Task: estimate the r2SCAN+U result for CaBi2MnO6 (R3) (at 300 K).
Answer: phonon frequency below which 50% of the heat is carried 45 cm-1 and phonon frequency below which 90% of the heat is carried 200 cm-1

Q: What does r2SCAN meta-GGA give for a K interstitial in non-crystalline InGaZnO<sub>4</sub> (average over sites, Fermi level at the valence band maximum, chemical potential of K set to bcc metal) (remark: the same calculation in HSE06 failed its lab check; a learned potential made the glass)?
A: The formation energy of the defect with charge +1 is -2.58 eV.

Task: estimate the r2SCAN meta-GGA result for IrCoCaB2 (I-4m2, #119).
Answer: bare Drude plasma energy 1.93 eV, minimum unscreened plasma energy over polarizations 1.47 eV, lowest plasmon energy 16.96 eV, solar absorptance at zero transmittance 53 %, VLT (10 nm film) 40 % and hyperbolic bandwidth 0.00 eV

Q: What does HSE06 with spin–orbit coupling give for SrMgBiF (P4/nmm)?
A: The intrinsic σ/τ along the a axis at 600 K is 0.0032 ×10¹⁸ per Ω m s, the intrinsic σ/τ along the a axis at 900 K is 0.071 ×10¹⁸ per Ω m s, the undoped conductivity σ along lattice vector c divided by scattering time τ at 600 K is 0.00041 ×10¹⁸ per Ω m s and the undoped conductivity σ along lattice vector c divided by scattering time τ at 900 K is 0.010 ×10¹⁸ per Ω m s.

Q: What does r2SCAN meta-GGA give for Sn3Rh4Ba2Sb (P-4m2, #115)?
A: The net spin magnetic moment including spin–orbit interaction is 0.25 μB per formula unit.

Q: What does r2SCAN+rVV10 give for C5H7N2O3PZn (P21/c, #14)?
A: The C46 is -2.8 GPa.

Task: estimate the DFT (PBEsol) result for CsK2I3 (P-3m1).
Answer: single-crystal elastic constant C13 9.43 GPa, single-crystal elastic constant C33 15.76 GPa, single-crystal elastic constant C44 9.28 GPa, Poisson's ratio (Hill) 0.293, speed of sound (longitudinal, polycrystalline) 2.309 km s⁻¹ and S-wave velocity of the polycrystalline material 1.249 km s⁻¹

Task: estimate the HSE06 hybrid DFT result for K2Ir(IO3)6 (R-3).
Answer: calculated direct band gap 1.79 eV